First-principles data

Q: What does r2SCAN+rVV10 give for AlGeSe3 in P-31m (at 600 K)?
A: The lattice thermal conductivity along the a axis within a single 100 nm grain is 3.1 W/m-K, the lattice contribution to the thermal conductivity along b within one grain of size 100 nm is 3.1 W/m-K and the single-grain lattice thermal conductivity κl (c axis, 100 nm grain) is 0.50 W/m-K.

Q: What does DFT (r2SCAN) give for the Ca-Cu-Au compound Ca₂CuAu₆ in P3̄m1, trigonal?
A: The real part of the dielectric constant at a wavelength of 633 nm is -12 and the imaginary permittivity ε″ at 633 nm is 13.

Task: estimate the DFT (r2SCAN) result for Hf₅N₄ (hafnium nitride) in I4/m, tetragonal.
Answer: CIELAB lightness L* 85, CIELAB a* -6, CIELAB b* (+ yellow, − blue) 6 and CIELAB chroma 8

Task: estimate the a learned potential, harmonic, on a structure that the potential relaxed and DFT didn't result for the Y-Mg-Ag compound Y₂MgAg₃ in P3̄m1, trigonal (at: M).
Answer: lowest zone-center optical phonon frequency (MLIP, imaginary shown as negative) 30 cm⁻¹, MLIP highest zone-center phonon frequency without the non-analytical correction 199 cm⁻¹, minimum phonon frequency over cell-doubling q-points with a machine-learned interatomic potential (negative values denote imaginary frequencies) 17 cm⁻¹, wavenumber of the largest imaginary mode from a machine-learned force field (written as negative, 0 if absent) 0 cm⁻¹, highest phonon frequency from a machine-learned interatomic potential 201 cm⁻¹ and first moment of the normalised phonon DOS from a machine-learned potential 112 cm⁻¹

Task: estimate the DFT (r2SCAN) result for BiRhTe (bismuth rhodium telluride) in Pmn2₁, orthorhombic.
Answer: C44 76.1 GPa, C55 41.0 GPa and C66 59.6 GPa

Task: estimate the r2SCAN+rVV10 with HSE06 band edges result for indium phosphide (110) (F4̄3m) with a zirconium carbide (100) (Fm3̄m) overlayer (remark: this method failed a lab check: a barrier's change between two metals on one substrate).
Answer: n-type barrier height -0.132 eV and p-type barrier height 1.51 eV

Task: estimate the r2SCAN+rVV10 result for La3AlO in Pm-3m (remark: without LO-TO splitting).
Answer: maximum zone-center phonon frequency (no LO-TO splitting) 361 cm⁻¹

Task: estimate the DFT (r2SCAN) result for Tl₂AgNpS₄ (thallium silver neptunium sulfide) in P2/m, monoclinic.
Answer: E_f -0.9 eV/atom

Task: estimate the r2SCAN+rVV10 result for C₁₀H₆O₄ in P2₁/c, monoclinic.
Answer: calculated Eg (direct) 1.93 eV

Task: estimate the r2SCAN+rVV10 result for an iron platinum (001) (P4/mmm)/zinc orthostannate (001) (Imma) [spinel (100)] stack (remark: this method failed a lab check: work of separation).
Answer: work of separation per unit area 2.15 J/m^2

Task: estimate the DFT (r2SCAN) result for UNi₄P₂ (uranium nickel phosphide) in P4₂/mnm, tetragonal.
Answer: U spin moment magnitude (with SOC) 1.61 μB

Q: What does r2SCAN+rVV10 give for CsTe₄ (cesium telluride) in P2₁/c, monoclinic?
A: The B/G is 2.31, the longitudinal sound velocity vL is 2.30 km/s, the transverse elastic wave velocity vt is 1.21 km/s, the Debye-averaged speed of sound is 1.35 km/s, the Debye temperature θD is 117 K and the κ_min is 0.22 W/m-K.